Calculated properties

* Cu$_2$La$_2$Se$_5$ [No. 84]: r2SCAN meta-GGA density 5.820 g/cm³, mean distance to the nearest neighbour 2.625 Å, lattice constant a 8.135 Å, lattice constant c 6.896 Å, mean distance from the Se site to its first shell of neighbours 2.630 Å
* AlNb [No. 63]: r2SCAN meta-GGA density 5.906 g/cm³, mean distance to the nearest neighbour 2.580 Å, lattice constant a 3.441 Å, lattice constant b 10.12 Å, lattice constant c 3.870 Å, mean distance from the Al site to its 2 nearest neighbours 2.483 Å